Computed values

compound  symmetry  system  method  surface EA [eV]
(110)-oriented BeAs2 surface  C2/c, monoclinic  terminated by 2 As over BeAs, from the bulk band edges  r2SCAN  4.65